Simulation summary

Pb2SnSSe2 (I4mm) by MACE-MPA-0 (machine-learned potential) → atomic volume 28.4 Å^3/atom
OsCuO$_{3}$ (R-3) by PBEsol+DMFT → maximum dynamically screened moment of a d shell in the paramagnetic state 0.837 μ_B, maximum short-time (τ = 0) d-shell moment 0.976 μ_B
BaSr$_{2}$Ti$_{3}$O$_{9}$ (P4/mmm), N-for-O substitution (site 4 of 4), 11.1% N-doped by DFT-PBEsol → net spin magnetisation per cell 1 μ_B, max. atomic spin moment m$_{s}$ 0.281 μ_B
ZnInAlS4 (I-4) by DFT-r2SCAN → Zn-site V$_{zz}$ -0.062 ×10²¹ V/m², zinc electric field gradient (EFG) asymmetry parameter 0.00, unsigned quadrupole coupling constant (QCC) of Zn 0.182 MHz, highest ν$_{NQR}$(Zn) 0.054 MHz, In-site V$_{zz}$ 1.50 ×10²¹ V/m², indium electric field gradient (EFG) asymmetry parameter 0.00
TmAu$_{4}$ (I4/m) by DFT-r2SCAN → average Bader volume per Tm atom 13.4 Å³, average Bader volume per Au atom 19.9 Å³
WCoRuIr (Pmmm) by DFT-r2SCAN → relative change in magnetic moment per unit volumetric strain, (dM/M)/(dV/V) 7.11, bulk modulus of elasticity 302 GPa
TiGeO$_{4}$ (Cmmm), temperature: 300 by DFT-r2SCAN → highest principal lattice thermal conductivity (LTC) at room temperature from an r2SCAN phonon BTE calculation 28.32 W/(m K), average LTC at room temperature excluding isotope scattering, from r2SCAN Boltzmann transport calculations 19.36 W/(m K), four-phonon scattering fraction for heat-carrying modes at room temperature from the Boltzmann transport equation with r2SCAN 6.0 %, mean free path above which phonons carry half of the heat at room temperature (Boltzmann transport, r²SCAN) 24.9 nm, κ$_{L}$ along a at room temperature (BTE, r2SCAN) 16.18 W/(m K), lattice thermal cond. κ$_{latt}$ ∥ b (T = 300 K, r2SCAN, Boltzmann eq.) 12.70 W/(m K)
BaPtO3 (P63mc) by DFT-r2SCAN (remark: signs depend on the cell's orientation) → linear EO (Pockels) coefficient r$_{33}$ 1.10 pm/V, linear EO (Pockels) coefficient r$_{13}$ 1.04 pm/V, linear EO (Pockels) coefficient r$_{51}$ 0.66 pm/V
Hf$_{4}$Pd$_{5}$In (P4/mmm) by r2SCAN-L (remark: doubtful: it includes the strain energy of another functional's geometry) → ΔH$_{f}$ -0.57 eV/atom
FrK$_{2}$Sb (Fm-3m) by DFT-HSE06 → calculated bandgap 1.41 eV
Ru2Ge3 (P-4c2) by HSE06 + spin-orbit coupling → thermoelectric power of the undoped crystal at 600 K with density-of-states scattering 629 μV K⁻¹, thermoelectric power of the undoped crystal at 900 K with density-of-states scattering 412 μV K⁻¹
Sc$_{2}$ZrNi$_{3}$Al$_{3}$ (Amm2) by DFT-r2SCAN → g(E$_{F}$) 0.62 per eV per atom
α-MgAgSb, Nd-for-Ag substitution, at (0, 0, 0.25), Wyckoff 4a by r2SCAN with HSE06 band edges (remark: further charges may be stable) → non-4f unpaired-electron count for net charge +2 0.00, non-4f unpaired-electron count for net charge +1 1
Li$_{4}$PuO$_{4}$ (C2/m) by r2SCAN+U → calculated bandgap 2.16 eV
Mg$_{2}$ZnAs$_{2}$ (P3m1) by DFT-HSE06 → calculated min. direct gap 1.44 eV
Ba$_{2}$Au$_{4}$Ge$_{3}$Sb (P-4m2) by DFT-r2SCAN → orbital-resolved DOS at E$_{F}$ for Ba 5d (eV⁻¹ per Ba atom) 0.44, orbital-resolved DOS at E$_{F}$ for Au 5d (eV⁻¹ per Au atom) 0.14, orbital-resolved DOS at E$_{F}$ for Ge 4s (eV⁻¹ per Ge atom) 0.048, orbital-resolved DOS at E$_{F}$ for Ge 4p (eV⁻¹ per Ge atom) 0.66, orbital-resolved DOS at E$_{F}$ for Sb 5s (eV⁻¹ per Sb atom) 0.098, orbital-resolved DOS at E$_{F}$ for Sb 5p (eV⁻¹ per Sb atom) 0.39